NaBa2PuO6 (space group Fm-3m) / r²SCAN / electron band mass 23.00 m_e
Cs2LiFeBr6 (space group Fm-3m) / r2SCAN+U+rVV10 / electron band mass 2.40 m_e
Sr8CaP6 (space group R-3) / r2SCAN+rVV10 / electron band mass 0.47 m_e
Au2SiSe3 (space group Cc) / GGA-PBEsol (remark: doubtful) / electron band mass 0.43 m_e
K2MgSnSe4 (space group I-4) / r²SCAN / electron band mass 0.37 m_e
NpOCl3 (space group P4_2/mnm) / r2SCAN+rVV10 / electron band mass 7.60 m_e
Li2Mg3Si2 (space group R3m) / r²SCAN / electron band mass 0.32 m_e
AsPS3 (space group Ima2) / r2SCAN+rVV10 / electron band mass 1.10 m_e
IrAlS (space group Pmn2_1) / AM05 / electron band mass 0.61 m_e
NaCl3 (space group R-3m), +1% uniaxial strain parallel to [1-100] / MS1 (remark: doubtful: the cells may differ in a second way, such as a distortion that only some of them made, so their differences needn't come from the stated change) / electron band mass 0.74 m_e
Ga4Se3S (space group P6_3mc), +1.2% uniaxial strain parallel to [1-100] / r²SCAN (remark: doubtful) / electron band mass 0.18 m_e
In2GaAl3Sb6 (space group P31m) / GGA-PBEsol / electron band mass 0.05 m_e